Computed values

hybrid DFT (HSE06) gives interstitial Cu (Cu_{i}) in amorphous HfSiO4 (average over sites) (remark: this method failed its lab check; a learned potential made the glass) a double donor level (2+/1+) above E_v of 1.49 eV, a double donor level (2+/1+) below E_c of 4.45 eV, a donor level (1+/0) above E_v of 4.94 eV, a donor ionization energy (1+/0) of 0.99 eV, an acceptor ionization energy (0/1-) of 4.04 eV and an acceptor level (0/1-) below E_c of 1.90 eV. r2SCAN, from the optical spectrum gives Ac2Nb2O7 (Fd-3m, #227) a plasma frequency ω_p of the free electrons of 1.02 eV. r2SCAN+U+rVV10 gives Cl6GeTlV (P312, #149) an energy above the ground-state hull of 74 meV per atom, a calculated density of 3.53 g/cm^3 and a formation energy per atom including spin-orbit coupling of -1.163 eV per atom. HSE06 + spin-orbit coupling predicts that positive charge carriers (holes) in CaF8O2V2 (C2/m, #12) has a maximum PF/τ at 300 K of 17 ×10¹⁰ W/(m K² s), a maximum PF/τ at 600 K of 24 ×10¹⁰ W/(m K² s) and a maximum PF/τ at 900 K of 24 ×10¹⁰ W/(m K² s). r2SCAN+rVV10 predicts that Al2EuSe4 (Cccm, #66) has a G of 24.3 GPa, an elastic modulus of 60.2 GPa, a negative ratio of transverse to axial strain of 0.24, a calculated density of 4.78 g/cm^3, a bulk modulus B of 36.7 GPa and a universal anisotropic index of 0.49. As measured, Al2EuSe4 (orthorhombic) has a density of 4.75 g/cm³ (X-ray density). r2SCAN + spin-orbit coupling predicts that electrons as charge carriers in F8MgZn3 (Cm, #8) has a Seebeck coefficient at 600 K and a carrier concentration of 1e+18 cm⁻³ of -501 μV K⁻¹, a Seebeck coefficient at 600 K and a carrier concentration of 1e+19 cm⁻³ of -305 μV K⁻¹ and a Seebeck coefficient at 600 K and a carrier concentration of 1e+20 cm⁻³ of -129 μV K⁻¹. WC predicts that Al4GaN5 (I4/m, #87) (remark: doubtful: it includes the strain energy of another functional's geometry) has an enthalpy of formation of -1.33 eV per atom. r2SCAN with HSE06 band edges predicts that interstitial Ga in InGa3O6 (Cm) (in the growth that favours it most) (remark: further charges may be stable; The perfect crystal gains by a distortion that a defect or a carrier set off in another calculation, so it is probably unstable at 0 K, and these numbers are for the undistorted form) has an energy of formation for net charge +3 with the electron chemical potential at the VBM of -7.56 eV, an energy of formation for net charge +2 with the electron chemical potential at the VBM of -4.38 eV and an energy of formation for net charge 0 with the electron chemical potential at the VBM of 2.22 eV. DFT (r2SCAN) predicts that PuMo2Si2C (P4/mmm) has an ω_p of 2.46 eV, a root-mean-square Fermi velocity of 3.31 ×10⁵ m/s, a ρλ of 28.3 ×10⁻¹⁶ Ω m², a lowest plasma frequency ω_p of 2.26 eV, a maximum plasma frequency of 2.82 eV and a product of resistivity and electron mean free path along the most favourable axis of 21.8 ×10⁻¹⁶ Ω m². hybrid DFT (HSE06) predicts that AlCo2Si2 (P-3m1, #164) ((0001) plane strained biaxially by +3%, remaining dimensions unchanged) has a lowest zone-center optical phonon frequency (negative if imaginary) of 192.7 1/cm. r2SCAN+rVV10 gives tetragonal iridium oxide (110) deposited on cubic cesium zirconium chloride (100) (remark: this method failed a lab check: work of separation) an ideal work of separation of 0.54 J/m². r2SCAN+rVV10 predicts that La2Pd2Te (P4/mbm) has an elastic modulus c11 of 107 GPa, an elastic modulus c12 of 68.6 GPa, an elastic modulus c13 of 57.8 GPa, an elastic modulus c33 of 139 GPa, an elastic modulus c44 of 22.5 GPa and an elastic modulus c66 of 26.7 GPa. DFT (r2SCAN) predicts that CsAcF4 (P4/mmm) (+2% uniaxial strain along [001]) has a lowest zone-center optical phonon frequency (negative if imaginary) of 59.51 1/cm, an average high-frequency dielectric constant of 2.254, an isotropically averaged refractive index n(λ → ∞) of 1.501 and an optical birefringence (extraordinary minus ordinary) of -0.008. r2SCAN+rVV10 gives BaGa2S2Te2 (Cccm, #66) (at a temperature of 300 K) an upper cut-off frequency enclosing 50% of the integrated spectral thermal conductivity κ(ω) for 100 nm grains of 43 1/cm and an upper cut-off frequency enclosing 90% of the integrated spectral thermal conductivity κ(ω) for 100 nm grains of 177 1/cm. r2SCAN+rVV10 and r2SCAN predicts that SnGeO3 (R-3) has a Froehlich coupling parameter of the electron polaron of 1.84, a polaronic binding energy of a conduction electron of 131 meV, an electron polaron effective mass of 1.4 m_e, a hole Fröhlich coupling constant of 1.27, a binding energy of the hole polaron of 91 meV and an effective mass of the hole polaron of 0.65 m_e. DFT (r2SCAN) predicts that Ta2W (P-3m1, #164) has a (ρλ)_max (worst transport axis) of 7.07 ×10⁻¹⁶ Ω m². DFT (r2SCAN) predicts that CsCl-type HK ((001) in-plane biaxial strain of +2.4%) (remark: without LO-TO splitting) has an ω_max(Γ) of 389 1/cm. DFT (r2SCAN) predicts that Pt3Si (P21/m, #11) has an ε_2^inter(0.5 eV) of 64, an ε_2^inter(0.75 eV) of 51, an ε_2^inter(1 eV) of 35, an ε_2^inter(1.25 eV) of 28, an ε_2^inter(1.5 eV) of 26 and an ε_2^inter(2 eV) of 20. DFT (r2SCAN) gives 119Sn Mössbauer spectroscopy of CoSn4 (Ccce, #68) a Sn IS vs. CaSnO3 or SnO2 of 2.23 mm/s, a nuclear quadrupole splitting of Sn of -1.19 mm/s, a principal EFG component V_zz at the Sn site of 13.4 ×10²¹ V/m² and an EFG asymmetry (Sn) of 0.66. DFT (r2SCAN) predicts that Cu2Ho2In (P4/mbm, #127) has an average linear thermal expansion coefficient at 300 K of 13.4 ppm/K, a mean CLTE, 300 K to 1000 K of 13.9 ppm/K, a mean linear CTE at 300 K (full QHA) of 14.4 ppm/K, an electronic contribution to the CTE of 0.2 ppm/K, an average Gruneisen parameter at 300 K of 1.60 and a (∂P/∂T)_V at 300 K of 3.2 MPa/K. DFT (r2SCAN) gives PtSr2Zn6 (P-3m1, #164) an ω_p of 4.55 eV, a root-mean-square Fermi velocity of 6.48 ×10⁵ m/s, a ρλ of 16.4 ×10⁻¹⁶ Ω m², a lowest plasma frequency ω_p of 4.27 eV, a maximum plasma frequency of 4.68 eV and a product of resistivity and electron mean free path along the most favourable axis of 15.7 ×10⁻¹⁶ Ω m². DFT (r2SCAN) predicts that Ti3Fe on amorphous ZrO2 (remark: a learned potential made the glass; this method failed a lab check: effective work function on HfO₂) has a WF_eff of 3.73 eV. hybrid DFT (HSE06) gives Co3Mn3O16Sn2 (Cm, #8) a theoretical minimum vertical gap between the valence and conduction bands of 2.74 eV and a theoretical E_g (with SOC) of 2.69 eV. r2SCAN+rVV10 gives O2S (Aea2, #41) a S–O nearest-neighbor distance of 1.44 Å.